According to r²SCAN, 121Sb Mössbauer spectroscopy of PdGeSb (P2_1/c, #14) has an isomer shift against InSb (Sb) of -0.73 mm/s, a quadrupole coupling (Sb) of -3.34 mm/s, a field gradient Vzz (Sb) of 7.61 ×10²¹ V/m² and a field gradient's asymmetry (Sb) of 0.13.
At the r2SCAN+rVV10 level, NiPt2Se6 (C2/m, #12) shows a bulk modulus of 40 GPa.
According to r2SCAN+rVV10, C10H15N3O2 (P2/c, #13) has an energy above hull of 248 meV/atom, a cohesive energy of 4.54 eV/atom and a density of 1.40 g/cm³.
According to r²SCAN, the Ta2NbO7F (120) surface (Cmmm, #65) (terminated by O over TaO, from the bulk band edges) has a surface ionization energy of 6.99 eV.
According to r²SCAN, monoclinic indium digermanate has a formation energy of -1.84 eV/atom.
According to r²SCAN, ReCo5 (Pmmn, #59) has a shear modulus of 114 GPa and a Young's modulus of 295 GPa.
At the r2SCAN+rVV10 level, Tl (0001)/BaO-terminated BaZrO3 (001) (cubic perovskite type) (remark: this method failed a lab check: a work of adhesion's change between two substrates) shows a work of separation of 0.57 J/m², a work of adhesion (at most twice the metal's surface energy) of 0.57 J/m² and a contact angle of 77 degrees.
According to r²SCAN, TiPt6Zn (P4/mmm, #123) has a wavelength (dip in reflectance) of 630 nm and a reflectance (dip in reflectance) of 58 %.
At the r2SCAN+rVV10 level, amorphous C-Si-N (10 at.% Si and 7 at.% N, balance C, 3.096 g/cm3) (remark: a learned potential made the glass; the glass is under strong stress) shows a Cahill-Pohl minimum thermal conductivity at 300 K of 1.9 W/(m K), a Cahill-Pohl minimum thermal conductivity at high temperature of 4.4 W/(m K), a longitudinal speed of sound of 13.6 km/s and a transverse speed of sound of 8.10 km/s.
At the r2SCAN shifted to the HSE06 gap + spin-orbit coupling level, PbSnTe2 (R3m, #160) shows a refractive index at 589 nm (across c) of 4.90 and a refractive index at 589 nm (along c) of 4.59.
According to r²SCAN, Pd8AuGe2 (Immm) has a mean Bader basin volume (Pd) of 15.8 Å³, a mean Bader basin volume (Au) of 17.3 Å³ and a mean Bader basin volume (Ge) of 12.8 Å³.
At the HSE06 level, Ge3Se2S (C2/m, #12) shows a computed least direct gap of 0.16 eV, a computed band gap with spin-orbit coupling of 0.13 eV and a computed least direct gap with spin-orbit coupling of 0.13 eV.
According to r²SCAN, AuPa(PO4)2 (C2/m, #12) has an electron mass (along c) of 50 m_e.
According to r2SCAN+rVV10 and r2SCAN, NaBrO2·3H2O (P-1, #2) has an electron Frohlich coupling of 6.89, a hole Frohlich coupling of 8.58 and a mean longitudinal polar phonon of 43 meV.
At the r²SCAN level, Zn2GeSiN4 (P2_1, #4) shows a bulk modulus of 200 GPa.
According to r2SCAN with HSE06 band edges, lanthanum replacing barium in double perovskite barium indium niobate (remark: further charges may be stable) has a transition level above valence band (+1/0) of 4.29 eV.